First-principles data

Hf2S3Se3Zr [P3m1] by MACE-MPA-0+D3(BJ) (machine-learned potential) → unit cell volume (9 atoms) 207.9 Å³
AlAsSSi [P3m1] by PET-OMAD-S+D3(BJ) (machine-learned potential) (remark: doubtful: it relaxed to a cell whose proportions differ from the given one's by over 8%) → unit cell volume 82.59 Å³, number of formula units Z 1